Computed values

Calculations on tetragonal silver silicide Ag4Si (space group I-42m) with HSE06 yield a volume of the conventional unit cell of 183.9 Å³ and a number of formula units Z of 2.

With r2SCAN, we obtain for tetragonal strontium lead telluride SrPbTe2 (space group P4/mmm) a cell volume V of 145.5 Å³ and a number of atoms in the cell of 4.

With r2SCAN, we obtain for L21 MgSnNi2 a unit cell volume of 228.1 Å³ and a number of formula units Z of 4.

With r2SCAN, we obtain for orthorhombic barium strontium gold oxide Ba3SrAu2O (space group Immm) a cell volume of 449.0 Å³, a number of atoms in the cell of 14 and a volume per atom of 32.07 Å³.

With PET-OMat-S (machine-learned potential), we obtain for TlGaSeTe (space group P4mm) a unit cell volume of 119.2 Å³ and a number of formula units Z of 1.

With PBE, we obtain for B2 PtAl (space group Pm-3m) a volume of the conventional unit cell of 29.56 Å³, a number of formula units Z of 1 and a volume per atom of 14.78 Å³.

Calculations on trigonal Rb11Na6MoBi5Cl (space group P31m) with r2SCAN+rVV10 yield a unit-cell volume (Z = 1) of 1043 Å³ and a volume per atom of 43.44 Å³.

With r2SCAN+rVV10, we obtain for trigonal rubidium silver iridium bromide Rb2AgIrBr6 (space group P-3m1) a volume of the conventional unit cell of 311.2 Å³, a number of atoms in the cell of 10 and a volume per atom of 31.12 Å³.

Calculations on tetragonal Cs4KCuO2S (space group P4/mmm) with r2SCAN yield a unit cell volume (Z = 1) of 304.4 Å³ and a volume per atom of 33.83 Å³.

Calculations on tetragonal tungsten nitride W2N (space group I41/amd) with r2SCAN+rVV10 yield a conventional cell volume of 143.5 Å³ and a number of formula units Z of 4.

With r2SCAN+D3(BJ), we obtain for Zr2Sn3S10 (space group P-3m1) a unit cell volume (15 atoms) of 342.9 Å³ and a volume per atom of 22.86 Å³.

Calculations on tetragonal CeAg2Ga2 intermetallic (space group I4/mmm) with PET-OMat-S (machine-learned potential) yield a conventional cell volume of 209.1 Å³ and a number of atoms in the cell of 10.